| crystal | symmetry | functional | result |
|---|---|---|---|
| ordered In0.5Al0.5N | Pca21 | DFT-r2SCAN | conventional cell volume (16 atoms) 202.6 Å³ |
| SrSnP | P4/nmm | SevenNet-l3i5 (machine-learned potential) | conventional cell volume 174.5 Å³; number of formula units Z 2 |
| double perovskite Ba2GdRuO6 | - | DFT-r2SCAN | conventional cell volume 594.4 Å³; number of atoms in the cell 40; volume per atom 14.86 Å³ |
| ZrWN2 | P-6m2 | DFT-PBE | conventional cell volume 44.98 Å³; number of atoms in the cell 4 |
| ZrTaN | P4/nmm | DFT-r2SCAN | conventional cell volume 86.76 Å³; number of atoms in the cell 6 |
| Ag5Pt4Ni | Pmmm | DFT-PBEsol | conventional cell volume (Z = 1) 153.2 Å³ |
| TaW2Mo2C5 | P3m1 | SCAN | conventional cell volume 105.1 Å³; number of formula units Z 1; volume per atom 10.51 Å³ |
| Mg2GeSiO6 | R3 | DFT (LDA) | conventional cell volume (hexagonal axes) 275.1 Å³; number of atoms in the cell 30 |
| RbAcW2O8 | C2/m | DFT-r2SCAN | conventional cell volume (48 atoms) 739.7 Å³ |
| WTc3C2 | P63/mmc | DFT-r2SCAN | conventional cell volume 277.2 Å³; number of formula units Z 4 |
| ordered FrZn0.5Cd0.5Sb0.25As0.75 | Imm2 | DFT-r2SCAN | conventional cell volume (24 atoms) 863.4 Å³ |
| Cs2AgInCl6 double perovskite | Fm-3m | PET-OMat-S+D3(BJ) (machine-learned potential) | conventional cell volume (40 atoms) 1160 Å³ |
| hcp Ag | P63/mmc | revTPSS | conventional cell volume 33.37 Å³; number of atoms in the cell 2 |
| Cs2AgBiCl6 double perovskite | Fm-3m | MS2 | conventional cell volume 1262 Å³; number of atoms in the cell 40; volume per atom 31.55 Å³ |
| Li2HgGeO4 | I-42m | DFT-PBEsol | conventional cell volume (Z = 2) 188.6 Å³; volume per atom 11.79 Å³ |
| ZrCu2Sn | Fm-3m | mBEEF | conventional cell volume 260.5 Å³; number of formula units Z 4; volume per atom 16.28 Å³ |
| TaB2 | P63/mmc | DFT-r2SCAN | conventional cell volume 116.9 Å³; number of formula units Z 4; volume per atom 9.740 Å³ |
| WSSe | Cm | MACE-MPA-0+D3(BJ) (machine-learned potential) | conventional cell volume (12 atoms) 228.2 Å³ |
| Hf3Sn3N8 | R-3m | PET-OMat-S (machine-learned potential) | conventional cell volume (hexagonal axes, 42 atoms) 567.4 Å³ |
| YAB (YAl3(BO3)4) | R32 | LAK | conventional cell volume (hexagonal axes, 60 atoms) 546.0 Å³ |
| Co2WGe2 | Fmmm | SevenNet-l3i5 (machine-learned potential) | conventional cell volume 271.3 Å³; number of atoms in the cell 20 |
| Sb2Se2Te | R3m | r²SCAN+rVV10 | conventional cell volume (hexagonal axes, Z = 3) 434.2 Å³; volume per atom 28.95 Å³ |
| Pt2Sn | P63/mmc | DFT-HSE06 | conventional cell volume 101.7 Å³; number of formula units Z 2 |
| 2H delafossite CuInO2 | - | DFT (LDA) | conventional cell volume 105.5 Å³; number of formula units Z 2 |
| ordered MnSb0.25As0.75 | P-6m2 | DFT-r2SCAN | conventional cell volume (8 atoms) 147.8 Å³ |
| Pt3PdGe2Si2 | Pm | DFT-r2SCAN | conventional cell volume (Z = 1) 125.8 Å³ |
| BAl3As4 | Amm2 | DFT-PBEsol | conventional cell volume (Z = 2) 328.1 Å³; volume per atom 20.51 Å³ |
| MoGeSi | P4/nmm | DFT-PBEsol | conventional cell volume (Z = 2) 88.70 Å³ |
| SrErAu2Ga2 | P-3m1 | DFT-HSE06 | conventional cell volume (Z = 1) 137.6 Å³ |
| PNBr2 | Cmc21 | HSE06+D3 | conventional cell volume 466.4 Å³; number of atoms in the cell 16 |
| V4AlZn5 | P1 | HISS | conventional cell volume 137.9 Å³; number of formula units Z 1 |
| Al3VO6 | R-3 | SevenNet-l3i5 (machine-learned potential) | conventional cell volume (hexagonal axes, 60 atoms) 554.7 Å³; volume per atom 9.245 Å³ |